Computed values

When Th3P4-type La3S4 is calculated with PBEsol, quasi-harmonic to first order, at constant pressure, with the electrons' part, if any, the constant-pressure heat capacity at 300 K calculated with PBEsol is 172.2 J/(mol K).

We ran PBEsol, quasi-harmonic to first order, at constant pressure, with the electrons' part, if any on CaMgTl2 [Fm-3m] and found that its constant-pressure heat capacity at 300 K calculated with PBEsol is 102.0 J/(mol K).